DFT results

formula, space group, system, theory, remark, result
Bi6HfO8(PO4)2, C2, Fe on Hf's site, r²SCAN with HSE06 band edges, further charges may be stable, zero-phonon line for electron capture in charge state 0 2.70 eV; reorganization energy for electron capture by the q = 0 defect 1.10 eV; mean phonon energy ħω for electron capture at q = 0 75 meV; Huang–Rhys factor (lower bound) for electron capture in the 0 charge state 14.7; classical barrier for nonradiative electron capture in the 0 charge state 0.58 eV; emission peak energy for radiative electron capture in charge state 0 1.60 eV
CdTe₂Zn, P3m1, point defect Fe_{Zn}, r²SCAN+rVV10 with HSE06 band edges, -, "ZPL energy for hole capture by the -1 charge state 1.42 eV; relaxation energy E_rel (hole capture, initial charge -1) 0.15 eV; mean energy of the phonons coupled to hole capture by a centre of charge -1 14 meV; S (Huang–Rhys, lower bound) for h⁺ capture at q = -1 10.5; classical barrier for nonradiative hole capture in charge state -1 2.70 eV; emission peak energy for radiative hole capture in charge state -1 1.27 eV"
burpalite (CaF₂Na₂O₇Si₂Zr), -, "point defect N_{O}, 4e site (0.13, 0.65, 0.84)", r²SCAN with HSE06 band edges, -, zero-phonon line for electron capture in charge state 0 4.24 eV; reorganization energy for electron capture by the q = 0 defect 1.59 eV; mean phonon energy ħω for electron capture at q = 0 78 meV; Huang–Rhys factor (lower bound) for electron capture in the 0 charge state 20.4; classical barrier for nonradiative electron capture in the 0 charge state 1.11 eV; emission peak energy for radiative electron capture in charge state 0 2.65 eV
beta-AgO₃V, Cm, "point defect Va_{Ag}, site at 0.3 0 0.91, multiplicity 2, Wyckoff letter a", r²SCAN with HSE06 band edges, further charges may be stable, zero-phonon line for electron capture in charge state 0 2.30 eV; reorganization energy for electron capture by the q = 0 defect 0.44 eV; mean phonon energy ħω for electron capture at q = 0 63 meV; Huang–Rhys factor (lower bound) for electron capture in the 0 charge state 6.9; classical barrier for nonradiative electron capture in the 0 charge state 1.97 eV; emission peak energy for radiative electron capture in charge state 0 1.86 eV
Ca₂O₇Sb₂, Imma, "point defect V_{Ca}, 4c site (0.25, 0.25, 0.25)", r²SCAN with HSE06 band edges, -, zero-phonon line for electron capture in charge state -1 2.07 eV; reorganization energy for electron capture by the q = -1 defect 1.31 eV; mean phonon energy ħω for electron capture at q = -1 53 meV; Huang–Rhys factor (lower bound) for electron capture in the -1 charge state 24.5; classical barrier for nonradiative electron capture in the -1 charge state 0.11 eV; emission peak energy for radiative electron capture in charge state -1 0.76 eV
S₃Y₂, Pnma, "point defect Mg_{Y}, 4c site (0.01, 0.25, 0.19)", r²SCAN with HSE06 band edges, -, zero-phonon line for electron capture in charge state 0 1.00 eV; reorganization energy for electron capture by the q = 0 defect 0.64 eV; mean phonon energy ħω for electron capture at q = 0 28 meV; Huang–Rhys factor (lower bound) for electron capture in the 0 charge state 22.7; classical barrier for nonradiative electron capture in the 0 charge state 0.05 eV
antifluorite Na₂S, Fm3̄m, point defect V_{S}, r²SCAN with HSE06 band edges, further charges may be stable, zero-phonon line for electron capture in charge state +2 2.06 eV; reorganization energy for electron capture by the q = +2 defect 0.74 eV; mean phonon energy ħω for electron capture at q = +2 22 meV; Huang–Rhys factor (lower bound) for electron capture in the +2 charge state 34.3; classical barrier for nonradiative electron capture in the +2 charge state 0.59 eV; emission peak energy for radiative electron capture in charge state +2 1.32 eV
Dy₂O₃, Ia3̄, point defect V_{O}, r²SCAN with HSE06 band edges, -, ZPL energy for hole capture by the +1 charge state 2.97 eV; mean energy of the phonons coupled to hole capture by a centre of charge +1 45 meV; emission peak energy for radiative hole capture in charge state +1 1.97 eV
I₆K₂Te, P2₁/c, point defect Ba_{K}, r²SCAN+rVV10 with HSE06 band edges, further charges may be stable, "ZPL energy for hole capture by the 0 charge state 1.40 eV; relaxation energy E_rel (hole capture, initial charge 0) 0.67 eV; mean energy of the phonons coupled to hole capture by a centre of charge 0 9 meV; S (Huang–Rhys, lower bound) for h⁺ capture at q = 0 71.9; classical barrier for nonradiative hole capture in charge state 0 0.20 eV; emission peak energy for radiative hole capture in charge state 0 0.73 eV"
Ag₂ErSe₄Tb, Cmm2, "point defect V_{Se}, 4e site (0, 0.3, 0.28)", r²SCAN with HSE06 band edges, further charges may be stable, "ZPL energy for hole capture by the +1 charge state 1.04 eV; relaxation energy E_rel (hole capture, initial charge +1) 0.65 eV; mean energy of the phonons coupled to hole capture by a centre of charge +1 11 meV; S (Huang–Rhys, lower bound) for h⁺ capture at q = +1 61.2; classical barrier for nonradiative hole capture in charge state +1 0.06 eV"
AgCsO, I4/mmm, point defect N_{O}, r²SCAN+rVV10 with HSE06 band edges, -, "ZPL energy for hole capture by the -1 charge state 2.30 eV; relaxation energy E_rel (hole capture, initial charge -1) 0.34 eV; mean energy of the phonons coupled to hole capture by a centre of charge -1 42 meV; S (Huang–Rhys, lower bound) for h⁺ capture at q = -1 8.1; classical barrier for nonradiative hole capture in charge state -1 2.84 eV; emission peak energy for radiative hole capture in charge state -1 1.96 eV"
HfO₄Ti, P1̄, "point defect N_{O}, Wyck. 2i, x/a = 0.22, y/b = 0.08, z/c = 0.88", r²SCAN with HSE06 band edges, further charges may be stable, zero-phonon line for electron capture in charge state 0 2.75 eV